r²SCAN+rVV10 run on amorphous boron aluminum phosphorus oxide (B0.5Al0.31P0.19O1.69) (remark: a learned potential made the glass) finished: dens. = 2.258 g/cm³, elastic modulus = 50.9 GPa, average coordination number of the cations = 3.60, average bond length = 1.550 angstrom, energy of formation from the elements = -2.70 eV atom⁻¹
r²SCAN+rVV10 run on Mn3P2 in Cmcm, No. 63 finished: crystallographic density D_x = 5.45 g/cm³, crystal binding energy relative to isolated atoms = 3.98 eV atom⁻¹, total density of states (TDOS) at E_F = 0.254 per eV per atom; vs experiment: Mn3P2 (phase not stated): density 5.12 g/cm³ (291 K)
r²SCAN+rVV10 run on amorphous Hf53Al39Ti8 oxide (remark: a learned potential made the glass) finished: mass density ρ_m = 7.09 g/cm³
HSE run on Zr2CuAu3In2 in P-4m2 finished: crystallographic density D_x = 11.82 g/cm³
r²SCAN run on L12 Ni3Ge finished: crystallographic density D_x = 9.37 g/cm³, E_hull (compound itself excluded from the hull) = -37 meV/atom, crystal binding energy relative to isolated atoms = 4.70 eV atom⁻¹, total density of states (TDOS) at E_F = 0.53 per eV per atom
r²SCAN run on In3Ga3Sb2As2P2 in Cm, No. 8 finished: crystallographic density D_x = 5.264 g/cm³, mean distance to the closest neighbouring atom = 2.498 angstrom, lattice parameter a = 15.74 angstrom, unit-cell edge length b = 4.211 angstrom, c = 9.974 angstrom, lattice angle β of the conventional cell = 105.6 deg
r²SCAN run on RbMoSbO6 in Ima2, No. 46 finished: crystallographic density D_x = 4.81 g/cm³, E_hull (compound itself excluded from the hull) = -22 meV/atom, crystal binding energy relative to isolated atoms = 4.85 eV atom⁻¹
r²SCAN+rVV10 run on a-SiCaON (25.2 at.% Si, 15.5 at.% Ca, 46.3 at.% O and 13.1 at.% N) (remark: a learned potential made the glass) finished: dens. = 2.757 g/cm³, elastic modulus = 89.263 GPa, average coordination number of the cations = 4.779, average bond length = 2.023 angstrom, energy of formation from the elements = -2.717 eV atom⁻¹
r²SCAN run on Ba6Os2ON6 in R-3 finished: crystallographic density D_x = 6.62 g/cm³
r²SCAN run on NiV4S8 in C2/m finished: crystallographic density D_x = 3.91 g/cm³, E_hull (compound itself excluded from the hull) = 22 meV/atom, crystal binding energy relative to isolated atoms = 4.64 eV atom⁻¹
r²SCAN+rVV10 run on amorphous In37Sn34Zn29 oxide (remark: a learned potential made the glass) finished: mass density ρ_m = 6.51 g/cm³
r²SCAN run on Ir6BeGa4Al in P4mm, No. 99 finished: crystallographic density D_x = 15.30 g/cm³, E_hull (compound itself excluded from the hull) = 2 meV/atom, crystal binding energy relative to isolated atoms = 5.71 eV atom⁻¹, total density of states (TDOS) at E_F = 0.12 per eV per atom
r²SCAN run on Ni8Mn4OS11 in P6_3mc, No. 186 finished: crystallographic density D_x = 5.01 g/cm³, E_hull (compound itself excluded from the hull) = 57 meV/atom, crystal binding energy relative to isolated atoms = 4.28 eV atom⁻¹
r²SCAN run on CdGaO(BO3) in Ccc2, No. 37 finished: crystallographic density D_x = 4.69 g/cm³, E_hull (compound itself excluded from the hull) = 12 meV/atom, crystal binding energy relative to isolated atoms = 5.12 eV atom⁻¹
r²SCAN+rVV10 run on amorphous Hf48Ti19Ta18Si15 oxide (remark: a learned potential made the glass) finished: dens. = 7.168 g/cm³, elastic modulus = 120.903 GPa, average coordination number of the cations = 5.781, average bond length = 1.999 angstrom, energy of formation from the elements = -3.375 eV atom⁻¹
r²SCAN run on LiNdTiO4 in P4/nmm, No. 129 finished: crystallographic density D_x = 5.22 g/cm³, E_hull (compound itself excluded from the hull) = 14 meV/atom
r²SCAN run on VNi6Sn in P4/mmm, No. 123 finished: crystallographic density D_x = 9.252 g/cm³, mean distance to the closest neighbouring atom = 2.479 angstrom, lattice parameter a = 3.614 angstrom, c = 7.172 angstrom, mean distance between the vanadium site and the 12 closest atoms = 2.488 angstrom
r²SCAN run on Ca3CuZn8 in R3m finished: crystallographic density D_x = 5.42 g/cm³
r²SCAN+rVV10 run on La2GeSb in P42/mmc finished: crystallographic density D_x = 6.03 g/cm³, E_hull (compound itself excluded from the hull) = 145 meV/atom, crystal binding energy relative to isolated atoms = 4.92 eV atom⁻¹, total density of states (TDOS) at E_F = 0.83 per eV per atom
r²SCAN+U+rVV10 run on FeBr2 in C2/m (remark: elastically unstable) finished: crystallographic density D_x = 4.68 g/cm³; vs experiment: FeBr2 (P-3m1): density 4.636 g/cm³ (298 K)
r²SCAN+rVV10 run on K4O(SO4) in P21/m finished: crystallographic density D_x = 2.35 g/cm³, E_hull (compound itself excluded from the hull) = 67 meV/atom, crystal binding energy relative to isolated atoms = 3.87 eV atom⁻¹
r²SCAN+rVV10 run on a-HfScSiON (30.5 at.% Hf, 4.5 at.% Sc, 2.2 at.% Si, 43.9 at.% O and 18.8 at.% N) (remark: a learned potential made the glass) finished: dens. = 8.823 g/cm³, elastic modulus = 141.821 GPa, average coordination number of the cations = 5.884, average bond length = 2.106 angstrom, energy of formation from the elements = -3.040 eV atom⁻¹
r²SCAN+U run on V3MoO6 in Pna2_1, No. 33 finished: crystallographic density D_x = 5.11 g/cm³, E_hull (compound itself excluded from the hull) = 78 meV/atom
r²SCAN run on a-Ti-N-Zr-Y (19 at.% N, 14 at.% Zr and 12 at.% Y, balance Ti) (remark: a learned potential made the glass; some cells are partly ordered) finished: mass density ρ_m = 4.98 g/cm³